Calculated properties

CoNbTe2 [P21/c, No. 14] | r2SCAN+rVV10 | net magnetic moment: 0.00 μB/formula unit
Sc3TiN4 [Cmmm, No. 65] | r2SCAN meta-GGA | total spin moment per formula unit: 0.00 μB